Calculated properties

At the PBEsol+SOC level, Sr2PdAuAs2 in P-6m2 shows a superconducting temperature at other mu star (0.10) of 0.00 K and a superconducting temperature at other mu star (0.16) of 0.00 K.